crystal, space group, functional, calculated band gap [eV]
tetragonal BaGeP2, "I-42d, tetragonal", r²SCAN+rVV10, 0.75